LDA predicts that ZrPt3S8 (space group P-3m1, no. 164) has a shear modulus (VRH average) of 30.58 GPa, a Hill-averaged Young's modulus of 76.29 GPa, an elastic stiffness coefficient c11 of 158.2 GPa, an elastic stiffness coefficient c12 of 56.72 GPa and an elastic stiffness coefficient c13 of 33.05 GPa.

r²SCAN predicts that Ag5PS4Cl2 (space group Amm2, no. 38) has a K0 of 50 GPa.

r2SCAN+rVV10 predicts that CsCl-type HoHg(100) deposited on hexagonal Ru(10-11), coincidence cell 2 has an interface separation energy of 4.25 J m⁻², a shortest distance across the interface of 2.60 Å and a contact potential difference V_CPD of -1.67 eV.

r2SCAN with spin–orbit coupling gives LiScNiSi (space group F-43m) a spin splitting ΔEVB of 8 meV and a magnitude of the conduction-band spin splitting of 0.00 meV.

r2SCAN+rVV10 predicts that C16H17ClO2Sn (space group Cc, no. 9) has a shear modulus of elasticity of 4.9 GPa, an elastic modulus (E) of 12.8 GPa, a Poisson coefficient of 0.31, a mass density of 1.69 g/cc, an inverse volume compressibility of 10.8 GPa and a Ranganathan–Ostoja-Starzewski anisotropy index of 0.78.

r²SCAN gives Na2C3O2 (space group C2/c) a strongest infrared line wavenumber of 1576 cm⁻¹, a maximum IR mode intensity of 968 km/mol, a total IR intensity of 2619 km/mol and a highest polar longitudinal optical phonon frequency of 2070 cm⁻¹.

r²SCAN gives Ta3Nb2V (space group C2/m, no. 12) a mean atomic volume of 17 Å3/atom.

r²SCAN predicts that PbZn7O8 (space group P3m1, no. 156) (+3% equibiaxial strain in (0001)) has a lattice strain perpendicular to the (0001) planes of -2.801 %.

HSE06 gives LaCo3B2 (space group P6/mmm, no. 191) a mean atomic volume of 11 Å3/atom.

r²SCAN predicts that RbBiSe2 (space group R-3m, no. 166) (remark: doubtful) has a direction-averaged hole mass mh (harmonic mean) of 0.862 m_0.

r²SCAN predicts that a K-phase YSiO2N(010) slab (space group C2/c, no. 15) (terminated by 4 O over Y, a half-occupied layer of Y and 2 Si, from the bulk band edges) has an E_vac − E_CBM of 0.6 eV.

r²SCAN predicts that HfNbMo4 (space group Cmmm, no. 65) has an average Bader volume of Hf of 13.9 Å3, an average Bader volume of Nb of 15.9 Å3 and an average Bader volume of Mo of 17.7 Å3.

r²SCAN predicts that TiPdAg (space group I4mm) has a width of the hyperbolic frequency range of 0.00 eV and a mean ε2 over 800–2500 nm (interband only, no Drude term) of 25.

PET-OMat-S (machine-learned potential) gives neutral iridium on the iron site (Ir_Fe) in TiMnFe2Ir2Al2 (space group P-4m2, no. 115) (32-atom host supercell, chemical potentials taken from the elemental phases) a defect formation enthalpy ΔHf of -0.8 eV.

HSE06 with spin–orbit coupling predicts that the junction between InxGa1−xP (x = 0.875) and GaAs1−xPx (x = 0.375) (substrate: Al0.1875Ga0.8125As(001)) has a conduction band lineup (GaAs0.625P0.375 measured from In0.875Ga0.125P) of 0.325 eV, a valence band lineup (In0.875Ga0.125P measured from GaAs0.625P0.375) of -0.220 eV, a calculated band gap of In0.875Ga0.125P of 1.492 eV and a calculated band gap of GaAs0.625P0.375 of 1.597 eV.

r²SCAN gives Ba3LaRhO6 (space group R-3c, no. 167) (calculated at 600 K) a cubic-to-harmonic force ratio in percent at classical thermal displacements of 23, a percentage of the inverse lifetime of heat-carrying phonons due to four-phonon collisions of 8 and a percentage contribution of tunneling to thermal conductivity of 20.